Computed values

Formula; Space group; Method; Result
Sn2GeSi2C; Cm; DFT (PBEsol); "unit cell volume (12 atoms) 245.7 Å³; volume per atom 20.48 Å³"
WMoRuPt; Pmmm; hybrid DFT (HSE06); "cell volume 58.67 Å³; number of atoms in the cell 4"
Fe6SnGe2Si3; P3m1; DFT (PBEsol); cell volume (Z = 1) 162.6 Å³
COS; R3m; HSE06+D3; "conventional cell volume (hexagonal axes) 205.8 Å³; number of atoms in the cell 9; volume per atom 22.86 Å³"
TaNbMoSi6; P2; PET-MAD-S 1.6 (machine-learned potential); "unit cell volume (Z = 1) 125.6 Å³; volume per atom 13.96 Å³"
LiAlSe2; I-42d; PET-OMat-S (machine-learned potential); "cell volume V 379.3 Å³; number of formula units Z 4"
AuCd2AlS4; I-42m; r2SCAN+rVV10+SOC; "volume of the conventional unit cell 362.4 Å³; number of formula units Z 2"
Ni15FeSi8O32; C2/m; r2SCAN+U; cell volume (112 atoms) 1051 Å³
NiMnS4; C2/m; r2SCAN+rVV10; "volume of the unit cell 206.9 Å³; number of formula units Z 2"
SiN; Pnnm; PET-MAD-S 1.6 (machine-learned potential); cell volume V (8 atoms) 99.69 Å³
YFeC2; Amm2; SOGGA11; "unit cell volume 99.01 Å³; number of atoms in the cell 8"
NaScTe2; P63/mmc; hybrid DFT (HSE06); unit cell volume (8 atoms) 234.5 Å³
MgHgGeS4; I-4; r2SCAN+rVV10; "cell volume V (14 atoms) 320.3 Å³; volume per atom 22.88 Å³"
PtNiGeSi; P21/m; PET-OMat-S (machine-learned potential); unit cell volume (8 atoms) 117.2 Å³
CoNi2Si3P6; C2; MACE-MPA-0 (machine-learned potential); "unit cell volume (Z = 2) 398.3 Å³; volume per atom 16.60 Å³"
KGaGeSeS3; P1; DFT (PBEsol); volume of the unit cell (Z = 1) 184.9 Å³